Simulation summary

Compound, Symmetry, Theory, ΔHf [eV/atom]
Cr2 La1 Si2, "I4/mmm, tetragonal", PBE, -0.42
B3 Cr5 Re1, "Ima2, orthorhombic", r2SCAN, -0.24
F6 Na2 Th1, "Immm, orthorhombic", r2SCAN, -3.81
Li4RhH4, I4/m, r2SCAN, -0.46
BeHCl, Cmc21, r2SCAN+rVV10, -0.90
Ac1 Te2 Tl1, "I41/amd, tetragonal", r2SCAN+rVV10, -1.31
TlLuTe2, R-3m, r2SCAN+rVV10, -1.16
Cs1 La1 O4 Ti1, "P4/nmm, tetragonal", HSE06, -3.00
I2 Pm2 Sn1, "R-3m, rhombohedral", r2SCAN+rVV10, -1.35
Bi1 Cr1 O3, "C2/c, monoclinic", r2SCAN+U, -1.85
Mo1 Nb1 Rh1 Ti1, "F-43m, cubic", PBE, -0.41
Rh1 Si3 Y1, "I4mm, tetragonal", PBEsol, -0.86